DFT results

ZnTeO4 [P2/c] | Boltzmann equation in r²SCAN | share of the lattice thermal conductivity that is tunnelling between modes at 300 K by the Boltzmann equation in r2SCAN 4.64 % | ratio of the best direction's lattice thermal conductivity to the worst's at 300 K by the Boltzmann equation in r2SCAN 1.50 | lattice thermal conductivity in its worst direction at 300 K by the Boltzmann equation in r2SCAN 5.39 W/(m K) | mean width of the phonons, as a share of their frequency, at 300 K by the Boltzmann equation in r2SCAN 1.69 % | mean lattice thermal conductivity at 300 K by the Boltzmann equation in r2SCAN 6.29 W/(m K)
PtGeS [Pca21] | Boltzmann equation in r²SCAN | share of the lattice thermal conductivity that is tunnelling between modes at 300 K by the Boltzmann equation in r2SCAN 0.22 % | ratio of the best direction's lattice thermal conductivity to the worst's at 300 K by the Boltzmann equation in r2SCAN 1.33 | lattice thermal conductivity in its worst direction at 300 K by the Boltzmann equation in r2SCAN 18.99 W/(m K) | mean width of the phonons, as a share of their frequency, at 300 K by the Boltzmann equation in r2SCAN 0.29 % | mean lattice thermal conductivity in r2SCAN at 300 K 22.44 W/(m K)
ilmenite-type magnesium metagermanate | Boltzmann equation in r²SCAN | share of the lattice thermal conductivity that is tunnelling between modes at 300 K by the Boltzmann equation in r2SCAN 2.17 % | ratio of the best direction's lattice thermal conductivity to the worst's at 300 K by the Boltzmann equation in r2SCAN 1.26 | lattice thermal conductivity in its worst direction at 300 K by the Boltzmann equation in r2SCAN 14.44 W/(m K) | mean width of the phonons, as a share of their frequency, at 300 K by the Boltzmann equation in r2SCAN 1.16 % | mean lattice thermal conductivity in r2SCAN at 300 K 17.0 W/(m K)
BaY2MgO5 [Immm] | Boltzmann equation in r²SCAN | share of the lattice thermal conductivity that is tunnelling between modes at 300 K by the Boltzmann equation in r2SCAN 13.16 % | ratio of the best direction's lattice thermal conductivity to the worst's at 300 K by the Boltzmann equation in r2SCAN 1.51 | lattice thermal conductivity in its worst direction at 300 K by the Boltzmann equation in r2SCAN 3.12 W/(m K) | mean width of the phonons, as a share of their frequency, at 300 K by the Boltzmann equation in r2SCAN 3.92 % | mean lattice thermal conductivity in r2SCAN at 300 K 3.92 W/(m K)
Nd6NpO12 [R-3] | Boltzmann equation in r²SCAN | share of the lattice thermal conductivity that is tunnelling between modes at 300 K by the Boltzmann equation in r2SCAN 8.00 % | mean width of the phonons, as a share of their frequency, in r2SCAN at 300 K 2.0 %
defect chalcopyrite zinc aluminum telluride | Boltzmann equation in r²SCAN | share of the lattice thermal conductivity that is tunnelling between modes at 300 K by the Boltzmann equation in r2SCAN 0.59 % | ratio of the lattice thermal conductivity in r2SCAN at 300 K in the best direction to that in the worst 1.09 | lattice thermal conductivity in r2SCAN at 300 K in the worst direction 6.00 W/(m K) | mean width of the phonons, as a share of their frequency, in r2SCAN at 300 K 0.7 % | mean lattice thermal conductivity at 300 K by the Boltzmann equation in r2SCAN 6.19 W/(m K)
wurtsalt ZnZrN2 | Boltzmann equation in r²SCAN | share of the lattice thermal conductivity that is tunnelling between modes at 300 K by the Boltzmann equation in r2SCAN 2.97 % | ratio of the best direction's lattice thermal conductivity to the worst's at 300 K by the Boltzmann equation in r2SCAN 1.11 | lattice thermal conductivity in its worst direction at 300 K by the Boltzmann equation in r2SCAN 7.46 W/(m K) | mean width of the phonons, as a share of their frequency, at 300 K by the Boltzmann equation in r2SCAN 3.40 % | mean lattice thermal conductivity at 300 K by the Boltzmann equation in r2SCAN 8.02 W/(m K)
Ga4SnSb2Te [I-42m] | Boltzmann equation in r²SCAN+rVV10 | share of the lattice thermal conductivity that is tunnelling between modes at 300 K by the Boltzmann equation in r2SCAN 1.04 % | ratio of the lattice thermal conductivity in r2SCAN with dispersion forces at 300 K in the best direction to that in the worst 1.12 | lattice thermal conductivity in r2SCAN with dispersion forces at 300 K in the worst direction 13.33 W/(m K) | mean width of the phonons, as a share of their frequency, in r2SCAN with dispersion forces at 300 K 0.7 % | mean lattice thermal conductivity at 300 K by the Boltzmann equation in r2SCAN 14.38 W/(m K)
CaSnTeO6 [P312] | Boltzmann equation in r²SCAN | share of the lattice thermal conductivity that is tunnelling between modes at 300 K by the Boltzmann equation in r2SCAN 1.41 % | ratio of the best direction's lattice thermal conductivity to the worst's at 300 K by the Boltzmann equation in r2SCAN 2.41 | lattice thermal conductivity in its worst direction at 300 K by the Boltzmann equation in r2SCAN 5.20 W/(m K) | mean width of the phonons, as a share of their frequency, in r2SCAN at 300 K 0.9 % | mean lattice thermal conductivity in r2SCAN at 300 K 10.1 W/(m K)
chalcopyrite lithium aluminum ditelluride | Boltzmann equation in r²SCAN+rVV10 | share of the lattice thermal conductivity that is tunnelling between modes at 300 K by the Boltzmann equation in r2SCAN 1.52 % | ratio of the lattice thermal conductivity in r2SCAN with dispersion forces at 300 K in the best direction to that in the worst 1.35 | lattice thermal conductivity in r2SCAN with dispersion forces at 300 K in the worst direction 5.61 W/(m K) | mean width of the phonons, as a share of their frequency, in r2SCAN with dispersion forces at 300 K 1.0 % | mean lattice thermal conductivity at 300 K by the Boltzmann equation in r2SCAN 6.26 W/(m K)
ZnAlPS [R3m] | Boltzmann equation in r²SCAN | share of the lattice thermal conductivity that is tunnelling between modes at 300 K by the Boltzmann equation in r2SCAN 0.47 % | ratio of the best direction's lattice thermal conductivity to the worst's at 300 K by the Boltzmann equation in r2SCAN 1.17 | lattice thermal conductivity in its worst direction at 300 K by the Boltzmann equation in r2SCAN 19.44 W/(m K) | mean width of the phonons, as a share of their frequency, at 300 K by the Boltzmann equation in r2SCAN 0.85 % | mean lattice thermal conductivity in r2SCAN at 300 K 21.59 W/(m K)
BaPo [Fm-3m] | Boltzmann equation in r²SCAN | share of the lattice thermal conductivity that is tunnelling between modes at 300 K by the Boltzmann equation in r2SCAN 0.71 % | ratio of the best direction's lattice thermal conductivity to the worst's at 300 K by the Boltzmann equation in r2SCAN 1.00 | lattice thermal conductivity in its worst direction at 300 K by the Boltzmann equation in r2SCAN 5.59 W/(m K) | mean width of the phonons, as a share of their frequency, at 300 K by the Boltzmann equation in r2SCAN 1.10 % | mean lattice thermal conductivity at 300 K by the Boltzmann equation in r2SCAN 5.59 W/(m K)